First-principles data

* Bi2PbPo4 in R-3m, #166: r2SCAN+rVV10 formation energy relative to the convex hull 0.0 meV per atom, cohesion energy 2.78 eV/atom, ρ 9.50 g/cm^3, formation energy per atom including spin-orbit coupling -0.119 eV/atom
* PuPbLiCl6 in P-31c, #163: r2SCAN+U calculated E_g^dir 1.99 eV, calculated SOC-corrected band gap 1.80 eV
* MnW3Hf2 in R-3m, #166: DFT (PBEsol) DOS near E_F (about ±0.2 eV) 0.568 states/eV per atom, isotropic shear modulus μ (Hill approximation) 90.64 GPa, aggregate Young's modulus Y (VRH) 240.5 GPa, elastic stiffness coefficient c11 375.8 GPa, elastic stiffness coefficient c12 172.7 GPa, elastic stiffness coefficient c13 163.7 GPa
* GaMg3N in Pm-3m, #221: the RPA on the bulk modulus (on r2SCAN's orbitals) RPA bulk modulus 79.4 GPa